VO (Cmcm), (110) surface, on: cation, u: V 3
functional: r2SCAN+U with 3 eV on V
remark: with the H2O split
energy change upon H₂O adsorption on a metal or metalloid ion: -1.23 eV
adsorption energy difference (CO minus H₂O) at a metal or metalloid cation site: 0.08 eV

huntite-type erbium iron borate(101̄1) surface (R32)
functional: r2SCAN+U
remark: with the H2O split
energy change upon H₂O adsorption on a metal or metalloid ion: -1.38 eV
adsorption energy difference (CO minus H₂O) at a metal or metalloid cation site: 0.79 eV